First-principles data

Task: estimate the PBEsol+D3 result for RbPbSbCl6 (P312) (remark: doubtful: it relaxed to a cell whose proportions differ from the given one's by over 8%).
Answer: CBM effective mass 0.70 mₑ

Task: estimate the rev-vdW-DF2 result for GaBP2 (#160).
Answer: CBM effective mass 0.32 mₑ

Q: What does vdW-DF-cx give for C5H4Br2OS2 (#15) (at 4 GPa)?
A: The CBM effective mass is 0.86 mₑ.

Q: What does r2SCAN+U give for VNbAcO6 (#5)?
A: The CBM effective mass is 14.00 mₑ.

Q: What does r2SCAN give for LuCaNaF6 (#143)?
A: The CBM effective mass is 0.55 mₑ.

Q: What does r2SCAN+U+rVV10 give for VTlCs2I6 (#12)?
A: The CBM effective mass is 7.20 mₑ.

Task: estimate the r2SCAN+D3(BJ) result for Ga2TeSe2 (#8).
Answer: CBM effective mass 0.26 mₑ

Task: estimate the r2SCAN result for AlCa6N5 (#193).
Answer: CBM effective mass 0.40 mₑ

Q: What does r2SCAN give for Sr3Th3NpN8 (R-3m)?
A: The CBM effective mass is 1.20 mₑ.

Q: What does HSE06+D3(BJ) give for PtZr2S3Se3 (#156)?
A: The CBM effective mass is 0.53 mₑ.

Q: What does r2SCAN+rVV10 give for HgAg2GeTeS3 (#8)?
A: The CBM effective mass is 0.12 mₑ.

Q: What does r2SCAN give for La2STeH2 (#164)?
A: The CBM effective mass is 0.39 mₑ.

Q: What does r2SCAN+rVV10 give for Cs2OsO2Br4 (I4/mmm)?
A: The CBM effective mass is 0.94 mₑ.

Task: estimate the r2SCAN result for SnMg3Si2O8 (#12) (+2% biaxial strain in the (100) plane, other dimensions held).
Answer: CBM effective mass 2.22 mₑ

Task: estimate the r2SCAN result for TiFeRbS3 (#63).
Answer: CBM effective mass 1.60 mₑ

Q: What does MN12-SX give for K3AsS4 (#217) (remark: doubtful)?
A: The CBM effective mass is 0.72 mₑ.

Task: estimate the r2SCAN result for ordered Mg0.125Zn0.875O (#8) (-0.8% biaxial strain in the (100) plane).
Answer: CBM effective mass 0.22 mₑ

Task: estimate the mBJ result for Ag2SbOF5 (Imm2).
Answer: CBM effective mass 1.04 mₑ

Q: What does r2SCAN+rVV10 give for C22H22O4 (#2)?
A: The CBM effective mass is 7.00 mₑ.

Task: estimate the r2SCAN result for ZrAgLiF6 (#163).
Answer: CBM effective mass 0.77 mₑ

Task: estimate the r2SCAN result for NbCa2N3 (#15).
Answer: CBM effective mass 0.57 mₑ

Q: What does r2SCAN+U give for Na3Cr4F12 (R-3)?
A: The CBM effective mass is 3.70 mₑ.

Task: estimate the r2SCAN result for InNaK2H6 (#225).
Answer: CBM effective mass 0.36 mₑ

Task: estimate the r2SCAN+rVV10 result for PbCs2I2Br2 (#139).
Answer: CBM effective mass 0.33 mₑ

Q: What does r2SCAN+rVV10 give for RbCsSiSeS2 (#12)?
A: The CBM effective mass is 1.20 mₑ.

Q: What does r2SCAN+U give for Ti19O30 (P1)?
A: The CBM effective mass is 36.00 mₑ.

Task: estimate the HSE06 result for HfCuLa3S7 (#173) (remark: doubtful: it relaxed to a cell whose proportions differ from the given one's by over 8%).
Answer: CBM effective mass 0.72 mₑ

Task: estimate the r2SCAN result for CrAl2S4 (#82).
Answer: CBM effective mass 4.50 mₑ

Task: estimate the rVV10 result for CaZnAsCl (R-3m).
Answer: CBM effective mass 0.12 mₑ

Q: What does r2SCAN+U give for Mg3Mn2O8 (Cmce)?
A: The CBM effective mass is 3.50 mₑ.

Task: estimate the r2SCAN+U result for CrLuSr3O6 (#167).
Answer: CBM effective mass 2.30 mₑ

Task: estimate the r2SCAN+rVV10 result for Pu2LaCs3S6 (#12).
Answer: CBM effective mass 12.00 mₑ